DFT results

- MoWHfC2 (R3m, rhombohedral), on the lattice of TiWMoC2: r²SCAN mean distance to the nearest neighbour 2.117 Å, mean distance from the Hf site to its 3 nearest neighbours 2.187 Å
- MgPd3 (Pm-3m): a learned potential, quasi-harmonic to first order, on a structure that the potential relaxed and DFT didn't thermal expansion along c at 300 K by a learned potential 12.3 10⁻⁶/K
- rhombohedral Al4C3 (R-3m), +1.6% uniaxial strain along [0001]: PET-MAD-S 1.6 (machine-learned potential) energy relative to the unstrained cell 3.071 meV/atom, uniaxial stress, positive in tension 5.246 GPa
- Al2Ba2GeSi (Pmm2, orthorhombic): r²SCAN net moment 0.0 μB per atom